DFT results

PET-OMat-S (machine-learned potential) run on Sr2WInO6 (space group Fm-3m) finished: cell volume V = 563.3 Å³, number of formula units Z = 4
DFT-PBEsol run on BaAu (space group P6₃/mmc, hexagonal) finished: conventional cell volume (Z = 4) = 313.5 Å³
r²SCAN+rVV10 run on LiZnSbO₄ (space group Imma, orthorhombic) finished: cell volume V = 303.8 Å³, number of atoms in the cell = 28, volume per atom = 10.85 Å³
SCAN run on cubic VN finished: unit cell volume (8 atoms) = 68.74 Å³, volume per atom = 8.593 Å³
WC run on Ta2HfB6 (space group P6/mmm) finished: volume of the unit cell (Z = 1) = 83.62 Å³
r²SCAN+U run on CrSi₂O₅ (space group C2/m, monoclinic) finished: conventional cell volume = 481.0 Å³, number of formula units Z = 4
r²SCAN+U run on K₂CoNpO₆ (space group I4/mmm, tetragonal) finished: unit cell volume = 287.2 Å³, number of formula units Z = 2, volume per atom = 14.36 Å³
DFT-PBEsol run on HfSi₂ (space group P6₂22, hexagonal) finished: unit cell volume = 141.9 Å³, number of formula units Z = 3
PET-OMat-S (machine-learned potential) run on NaRuF₆ (space group R3̄, rhombohedral) (remark: doubtful: it relaxed to a cell whose proportions differ from the given one's by over 8%) finished: volume of the unit cell (hexagonal axes, 24 atoms) = 406.2 Å³
PET-MAD-S 1.6 (machine-learned potential) run on Cs₂MgI₂Cl₂ (space group I4/mmm, tetragonal) finished: unit-cell volume (14 atoms) = 520.3 Å³, volume per atom = 37.16 Å³
r²SCAN+rVV10 run on Sr₂Ag₂BiAs (space group P6̄m2, hexagonal) finished: conventional cell volume (6 atoms) = 162.5 Å³
DFT-PBEsol run on TaNbCo₃Cu (space group R3m, rhombohedral) finished: volume of the unit cell (hexagonal axes) = 224.4 Å³, number of formula units Z = 3